DFT results

## Mg2Te3 (C2/c)
r2SCAN+rVV10 results
isochoric heat capacity (50 K): 53.0 J/(mol K)
isochoric heat capacity (100 K): 90.5 J/(mol K)
isochoric heat capacity (200 K): 113.5 J/(mol K)
isochoric heat capacity (298 K): 119.5 J/(mol K)
isochoric heat capacity (600 K): 123.5 J/(mol K)
isochoric heat capacity (1000 K): 124.0 J/(mol K)

## La2GeI2 (P-3m1)
r2SCAN+rVV10 results
isochoric heat capacity (50 K): 68.5 J/(mol K)
isochoric heat capacity (100 K): 104.5 J/(mol K)
isochoric heat capacity (200 K): 119.0 J/(mol K)
isochoric heat capacity (298 K): 122.0 J/(mol K)
isochoric heat capacity (600 K): 124.0 J/(mol K)
isochoric heat capacity (1000 K): 124.5 J/(mol K)

## Na5AmO6 (C2/m)
r2SCAN results
isochoric heat capacity (50 K): 36 J/(mol K)
isochoric heat capacity (100 K): 108 J/(mol K)
isochoric heat capacity (200 K): 205 J/(mol K)
isochoric heat capacity (298 K): 247 J/(mol K)
isochoric heat capacity (600 K): 284 J/(mol K)
isochoric heat capacity (1000 K): 294 J/(mol K)

## β-AgI
r2SCAN+rVV10 results
isochoric heat capacity (50 K): 32.6 J/(mol K)
isochoric heat capacity (100 K): 44.0 J/(mol K)
isochoric heat capacity (200 K): 48.2 J/(mol K)
isochoric heat capacity (298 K): 49.2 J/(mol K)
isochoric heat capacity (600 K): 49.8 J/(mol K)
isochoric heat capacity (1000 K): 49.8 J/(mol K)
measured: heat capacity = 56.8 J/(mol K) (β, single crystal)

## scheelite-type EuMoO<sub>4</sub>
r2SCAN results
isochoric heat capacity (50 K): 27.0 J/(mol K)
isochoric heat capacity (100 K): 61.2 J/(mol K)
isochoric heat capacity (200 K): 98.4 J/(mol K)
isochoric heat capacity (298 K): 117.0 J/(mol K)
isochoric heat capacity (600 K): 138.6 J/(mol K)
isochoric heat capacity (1000 K): 145.2 J/(mol K)

## Ag<sub>2</sub>S (Cmcm, No. 63)
r2SCAN results
isochoric heat capacity (50 K): 40.8 J/(mol K)
isochoric heat capacity (100 K): 55.5 J/(mol K)
isochoric heat capacity (200 K): 67.8 J/(mol K)
isochoric heat capacity (298 K): 71.4 J/(mol K)
isochoric heat capacity (600 K): 73.8 J/(mol K)
isochoric heat capacity (1000 K): 74.4 J/(mol K)
measured: Ag2S (α): heat capacity = 76.53 J/(mol K) (298 K)

## alpha-LiFeO2-type LiInO<sub>2</sub>
r2SCAN results
isochoric heat capacity (50 K): 11.6 J/(mol K)
isochoric heat capacity (100 K): 34.8 J/(mol K)
isochoric heat capacity (200 K): 66.4 J/(mol K)
isochoric heat capacity (298 K): 81.2 J/(mol K)
isochoric heat capacity (600 K): 94.4 J/(mol K)
isochoric heat capacity (1000 K): 97.6 J/(mol K)

## Zr<sub>2</sub>Pt<sub>2</sub>GaSb (I-42d, No. 122)
r2SCAN results
isochoric heat capacity (50 K): 45.0 J/(mol K)
isochoric heat capacity (100 K): 100.8 J/(mol K)
isochoric heat capacity (200 K): 134.4 J/(mol K)
isochoric heat capacity (298 K): 142.2 J/(mol K)
isochoric heat capacity (600 K): 147.6 J/(mol K)
isochoric heat capacity (1000 K): 148.8 J/(mol K)

## CsTiCl<sub>3</sub> (C2/m, No. 12)
r2SCAN+U+rVV10 results
isochoric heat capacity (50 K): 48.5 J/(mol K)
isochoric heat capacity (100 K): 85.0 J/(mol K)
isochoric heat capacity (200 K): 111.0 J/(mol K)
isochoric heat capacity (298 K): 118.0 J/(mol K)
isochoric heat capacity (600 K): 123.0 J/(mol K)
isochoric heat capacity (1000 K): 124.0 J/(mol K)

## colquiriite LiCaAlF<sub>6</sub>
r2SCAN results
isochoric heat capacity (50 K): 23.4 J/(mol K)
isochoric heat capacity (100 K): 71.1 J/(mol K)
isochoric heat capacity (200 K): 144.0 J/(mol K)
isochoric heat capacity (298 K): 178.2 J/(mol K)
isochoric heat capacity (600 K): 210.6 J/(mol K)
isochoric heat capacity (1000 K): 219.6 J/(mol K)
measured: LiCaAlF6 (P-31c): heat capacity = 176 J/(mol K) (single crystal, Cr-doped)

## Ta<sub>2</sub>Co<sub>2</sub>AlSb (I-42d, No. 122)
r2SCAN results
isochoric heat capacity (50 K): 27.0 J/(mol K)
isochoric heat capacity (100 K): 75.6 J/(mol K)
isochoric heat capacity (200 K): 121.8 J/(mol K)
isochoric heat capacity (298 K): 135.6 J/(mol K)
isochoric heat capacity (600 K): 145.8 J/(mol K)
isochoric heat capacity (1000 K): 148.2 J/(mol K)

## K<sub>2</sub>YbMgBi<sub>2</sub> (P-4m2, No. 115)
r2SCAN+rVV10 results
isochoric heat capacity (50 K): 84.0 J/(mol K)
isochoric heat capacity (100 K): 124.8 J/(mol K)
isochoric heat capacity (200 K): 142.2 J/(mol K)
isochoric heat capacity (298 K): 146.4 J/(mol K)
isochoric heat capacity (600 K): 148.8 J/(mol K)
isochoric heat capacity (1000 K): 149.4 J/(mol K)

## FeSn(PO<sub>4</sub>)<sub>2</sub> (P2<sub>1</sub>/m, No. 11)
r2SCAN+U results
isochoric heat capacity (50 K): 26 J/(mol K)
isochoric heat capacity (100 K): 79 J/(mol K)
isochoric heat capacity (200 K): 152 J/(mol K)
isochoric heat capacity (298 K): 197 J/(mol K)
isochoric heat capacity (600 K): 259 J/(mol K)
isochoric heat capacity (1000 K): 283 J/(mol K)

## CuGaI<sub>3</sub>Br (P1, No. 1)
r2SCAN+rVV10 results
isochoric heat capacity (50 K): 81.6 J/(mol K)
isochoric heat capacity (100 K): 119.4 J/(mol K)
isochoric heat capacity (200 K): 140.4 J/(mol K)
isochoric heat capacity (298 K): 145.2 J/(mol K)
isochoric heat capacity (600 K): 148.8 J/(mol K)
isochoric heat capacity (1000 K): 149.4 J/(mol K)

## CaCo2P2 (I4/mmm)
r2SCAN results
isochoric heat capacity (50 K): 13.5 J/(mol K)
isochoric heat capacity (100 K): 51.0 J/(mol K)
isochoric heat capacity (200 K): 94.5 J/(mol K)
isochoric heat capacity (298 K): 109.5 J/(mol K)
isochoric heat capacity (600 K): 120.5 J/(mol K)
isochoric heat capacity (1000 K): 123.0 J/(mol K)

## Er2ZnS4 (Pnma)
r2SCAN results
isochoric heat capacity (50 K): 48.3 J/(mol K)
isochoric heat capacity (100 K): 100.1 J/(mol K)
isochoric heat capacity (200 K): 147.0 J/(mol K)
isochoric heat capacity (298 K): 161.0 J/(mol K)
isochoric heat capacity (600 K): 170.8 J/(mol K)
isochoric heat capacity (1000 K): 173.6 J/(mol K)

## schaurteite (Ca<sub>3</sub>Ge(SO<sub>4</sub>)<sub>2</sub>(OH)<sub>6</sub>·3H<sub>2</sub>O)
r2SCAN results
isochoric heat capacity (50 K): 74 J/(mol K)
isochoric heat capacity (100 K): 200 J/(mol K)
isochoric heat capacity (200 K): 378 J/(mol K)
isochoric heat capacity (298 K): 490 J/(mol K)
isochoric heat capacity (600 K): 658 J/(mol K)
isochoric heat capacity (1000 K): 738 J/(mol K)

## CaAgP (P-62m, No. 189)
r2SCAN results
isochoric heat capacity (50 K): 22.8 J/(mol K)
isochoric heat capacity (100 K): 47.1 J/(mol K)
isochoric heat capacity (200 K): 65.4 J/(mol K)
isochoric heat capacity (298 K): 70.2 J/(mol K)
isochoric heat capacity (600 K): 73.8 J/(mol K)
isochoric heat capacity (1000 K): 74.4 J/(mol K)

## La<sub>3</sub>Bi<sub>5</sub>O<sub>12</sub> (I-43m, No. 217)
r2SCAN results
isochoric heat capacity (50 K): 116 J/(mol K)
isochoric heat capacity (100 K): 232 J/(mol K)
isochoric heat capacity (200 K): 362 J/(mol K)
isochoric heat capacity (298 K): 422 J/(mol K)
isochoric heat capacity (600 K): 476 J/(mol K)
isochoric heat capacity (1000 K): 490 J/(mol K)

## Y2CoPdO6 (P21/c)
r2SCAN+U results
isochoric heat capacity (50 K): 25 J/(mol K)
isochoric heat capacity (100 K): 78 J/(mol K)
isochoric heat capacity (200 K): 157 J/(mol K)
isochoric heat capacity (298 K): 196 J/(mol K)
isochoric heat capacity (600 K): 234 J/(mol K)
isochoric heat capacity (1000 K): 244 J/(mol K)

## Rb<sub>2</sub>CeO<sub>3</sub> (C2/m, No. 12)
r2SCAN results
isochoric heat capacity (50 K): 43.8 J/(mol K)
isochoric heat capacity (100 K): 82.2 J/(mol K)
isochoric heat capacity (200 K): 120.6 J/(mol K)
isochoric heat capacity (298 K): 134.4 J/(mol K)
isochoric heat capacity (600 K): 145.2 J/(mol K)
isochoric heat capacity (1000 K): 148.2 J/(mol K)

## YRh<sub>2</sub>Si<sub>2</sub> (I4/mmm, No. 139)
r2SCAN results
isochoric heat capacity (50 K): 21.0 J/(mol K)
isochoric heat capacity (100 K): 59.0 J/(mol K)
isochoric heat capacity (200 K): 97.5 J/(mol K)
isochoric heat capacity (298 K): 110.5 J/(mol K)
isochoric heat capacity (600 K): 121.0 J/(mol K)
isochoric heat capacity (1000 K): 123.5 J/(mol K)

## LiSrAs (Pnma, No. 62)
r2SCAN results
isochoric heat capacity (50 K): 23.1 J/(mol K)
isochoric heat capacity (100 K): 45.6 J/(mol K)
isochoric heat capacity (200 K): 63.6 J/(mol K)
isochoric heat capacity (298 K): 69.0 J/(mol K)
isochoric heat capacity (600 K): 73.2 J/(mol K)
isochoric heat capacity (1000 K): 74.4 J/(mol K)

## Tl<sub>2</sub>CO<sub>3</sub> (C2/m, No. 12)
r2SCAN+rVV10 results
isochoric heat capacity (50 K): 55.2 J/(mol K)
isochoric heat capacity (100 K): 81.0 J/(mol K)
isochoric heat capacity (200 K): 98.4 J/(mol K)
isochoric heat capacity (298 K): 109.2 J/(mol K)
isochoric heat capacity (600 K): 130.8 J/(mol K)
isochoric heat capacity (1000 K): 141.0 J/(mol K)

## NaGaBr<sub>4</sub> (Pnma, No. 62)
r2SCAN+rVV10 results
isochoric heat capacity (50 K): 78.0 J/(mol K)
isochoric heat capacity (100 K): 114.6 J/(mol K)
isochoric heat capacity (200 K): 137.4 J/(mol K)
isochoric heat capacity (298 K): 144.0 J/(mol K)
isochoric heat capacity (600 K): 148.2 J/(mol K)
isochoric heat capacity (1000 K): 149.4 J/(mol K)

## Tl<sub>2</sub>CrO<sub>4</sub> (C2/m, No. 12)
r2SCAN results
isochoric heat capacity (50 K): 68.6 J/(mol K)
isochoric heat capacity (100 K): 95.2 J/(mol K)
isochoric heat capacity (200 K): 123.2 J/(mol K)
isochoric heat capacity (298 K): 139.3 J/(mol K)
isochoric heat capacity (600 K): 161.7 J/(mol K)
isochoric heat capacity (1000 K): 169.4 J/(mol K)

## Cu2MgSnSe4 (I-4)
r2SCAN results
isochoric heat capacity (50 K): 72.8 J/(mol K)
isochoric heat capacity (100 K): 135.2 J/(mol K)
isochoric heat capacity (200 K): 177.6 J/(mol K)
isochoric heat capacity (298 K): 188.8 J/(mol K)
isochoric heat capacity (600 K): 196.8 J/(mol K)
isochoric heat capacity (1000 K): 198.4 J/(mol K)

## RbPbPS<sub>4</sub> (P2<sub>1</sub>2<sub>1</sub>2<sub>1</sub>, No. 19)
r2SCAN+rVV10 results
isochoric heat capacity (50 K): 65.1 J/(mol K)
isochoric heat capacity (100 K): 105.0 J/(mol K)
isochoric heat capacity (200 K): 140.7 J/(mol K)
isochoric heat capacity (298 K): 155.4 J/(mol K)
isochoric heat capacity (600 K): 169.4 J/(mol K)
isochoric heat capacity (1000 K): 172.2 J/(mol K)

## Cs<sub>2</sub>KCrF<sub>6</sub> (Fm-3m, No. 225)
r2SCAN+U results
isochoric heat capacity (50 K): 77 J/(mol K)
isochoric heat capacity (100 K): 138 J/(mol K)
isochoric heat capacity (200 K): 197 J/(mol K)
isochoric heat capacity (298 K): 221 J/(mol K)
isochoric heat capacity (600 K): 241 J/(mol K)
isochoric heat capacity (1000 K): 246 J/(mol K)

## Ca<sub>2</sub>MnTaO<sub>6</sub> (P2<sub>1</sub>/m, No. 11)
r2SCAN+U results
isochoric heat capacity (50 K): 24 J/(mol K)
isochoric heat capacity (100 K): 80 J/(mol K)
isochoric heat capacity (200 K): 158 J/(mol K)
isochoric heat capacity (298 K): 196 J/(mol K)
isochoric heat capacity (600 K): 233 J/(mol K)
isochoric heat capacity (1000 K): 243 J/(mol K)

## C<sub>3</sub>BiH<sub>9</sub> (P-1, No. 2)
r2SCAN+rVV10 results
isochoric heat capacity (50 K): 48 J/(mol K)
isochoric heat capacity (100 K): 79 J/(mol K)
isochoric heat capacity (200 K): 112 J/(mol K)
isochoric heat capacity (298 K): 138 J/(mol K)
isochoric heat capacity (600 K): 196 J/(mol K)
isochoric heat capacity (1000 K): 242 J/(mol K)

## FeB<sub>4</sub>O<sub>7</sub> (P2<sub>1</sub>/m, No. 11)
r2SCAN+U results
isochoric heat capacity (50 K): 7 J/(mol K)
isochoric heat capacity (100 K): 35 J/(mol K)
isochoric heat capacity (200 K): 97 J/(mol K)
isochoric heat capacity (298 K): 151 J/(mol K)
isochoric heat capacity (600 K): 240 J/(mol K)
isochoric heat capacity (1000 K): 275 J/(mol K)